PET-OMat-S (machine-learned potential) gives cubic Sn3Pb5 (P-43m, #215) a cell volume of 327.8 Å³, a number of atoms in the cell of 8 and a volume per atom of 40.98 Å³.

DFT (PBE) predicts that rhombohedral ordered InP0.25As0.5Sb0.25 (R3m, #160) has a unit-cell volume (hexagonal axes) of 731.2 Å³ and a number of atoms in the cell of 24.

DFT (PBE) gives orthorhombic Ba2SnPbHf4O12 (Pmm2, #25) a unit cell volume (Z = 1) of 293.5 Å³.

DFT (PBEsol) gives rhombohedral LuGa2AlSe6 (R3, #146) a unit cell volume (hexagonal axes, 30 atoms) of 674.1 Å³.